orthorhombic lead aluminum oxide PbAl2O5 (Cmcm) by r2SCANh -> unit cell volume (32 atoms) 367.0 Å³
monoclinic francium copper silver arsenide Fr3CuAg2As2 (C2/m) by PET-MAD-S 1.6 (machine-learned potential) -> unit cell volume (Z = 2) 539.4 Å³
tetragonal strontium lanthanum aluminum oxide SrLaAlO4 (I4mm) by DFT (PBEsol) -> unit cell volume (14 atoms) 174.8 Å³, volume per atom 12.49 Å³
tetragonal intermetallic Y3Fe2In (P4/mmm) by HSE06 hybrid DFT (remark: doubtful: it relaxed to a cell whose proportions differ from the given one's by over 8%) -> unit cell volume (Z = 1) 144.8 Å³, volume per atom 24.13 Å³